## orthorhombic AgBiZnO₄ (space group Imma, orthorhombic)
HSE06 + SOC results
intrinsic electrical conductivity in the a direction divided by the relaxation time at room temperature: 0.0038 ×10¹⁸ per Ω m s
intrinsic electrical conductivity in the a direction divided by the relaxation time at 600 K: 0.36 ×10¹⁸ per Ω m s
intrinsic electrical conductivity in the a direction divided by the relaxation time at 900 K: 1.8 ×10¹⁸ per Ω m s
relaxation-time-normalized electrical conductivity of the undoped crystal parallel to the b axis at room temperature: 0.0033 ×10¹⁸ per Ω m s
relaxation-time-normalized electrical conductivity of the undoped crystal parallel to the b axis at 600 K: 0.31 ×10¹⁸ per Ω m s
relaxation-time-normalized electrical conductivity of the undoped crystal parallel to the b axis at 900 K: 1.6 ×10¹⁸ per Ω m s

## Th2FeB10 (space group Pbam)
r2SCAN results
shear modulus G: 173 GPa
E: 409 GPa
Poisson's coefficient ν: 0.18
theoretical density: 7.90 g/cm³
bulk modulus B: 216 GPa
elastic anisotropy (universal index): 0.27

## trigonal KMgCrBr₆ (space group P-31c, trigonal)
r2SCAN+U+rVV10 results
magnetic moment at the Cr site: 2.91 μB

## monoclinic PtGe₂Te₂S₂ (space group C2/m, monoclinic)
r2SCAN+rVV10 results
remark: may be too low, without LO-TO splitting
maximum phonon frequency: 350 cm^-1